First-principles data

[HSE06 + spin-orbit coupling] Zn0.375Cd0.625S0.0625Se0.9375/Al0.125Ga0.875As0.5Sb0.5 interface on ZnS0.25Te0.75(110) (remark: this method failed a lab check: barrier for electrons): electron barrier from the first layer into the second = 0.467 eV
[a dielectric-dependent hybrid + spin-orbit coupling] β-Al1.25In0.25Ga0.5O3/β-Al1.5In0.25Ga0.25O3 on β-Ga2O3(010): electron barrier from the first layer into the second = 0.210 eV, calculated first layer's gap = 5.919 eV, calculated second layer's gap = 6.176 eV